First-principles data

Ba2AuZn7 (P-4m2) / DFT-r2SCAN / unscreened free-carrier plasma energy ħω_p: 4.42 eV / minimum Drude plasma frequency over polarization directions: 3.72 eV / lowest plasmon energy: 9.78 eV / negative of the ratio of the real to the imaginary part of the permittivity at 633 nm: 0.77 / α_s (opaque sample): 30 % / light transmittance τ_v of a 10 nm layer: 30 %
Pd4Au3Zn2 (C2/m) / DFT-r2SCAN / unscreened free-carrier plasma energy ħω_p: 5.94 eV / minimum Drude plasma frequency over polarization directions: 5.11 eV / negative of the ratio of the real to the imaginary part of the permittivity at 633 nm: 0.43 / α_s (opaque sample): 35 % / light transmittance τ_v of a 10 nm layer: 29 % / spectral width of the indefinite-permittivity range: 0.00 eV
PtInGa2 (Cmcm) / DFT-r2SCAN / unscreened free-carrier plasma energy ħω_p: 5.44 eV / minimum Drude plasma frequency over polarization directions: 4.88 eV / lowest plasmon energy: 14.64 eV / negative of the ratio of the real to the imaginary part of the permittivity at 633 nm: 0.10 / α_s (opaque sample): 34 % / light transmittance τ_v of a 10 nm layer: 12 %
F6KPu2 (I4/mmm, no. 139) / r²SCAN+U / unscreened free-carrier plasma energy ħω_p: 0.71 eV / lowest plasmon energy: 0.48 eV / interband transition threshold: 7.94 eV / width of the transparency window above the plasmon: 7.46 eV / α_s (opaque sample): 92 % / light transmittance τ_v of a 10 nm layer: 93 %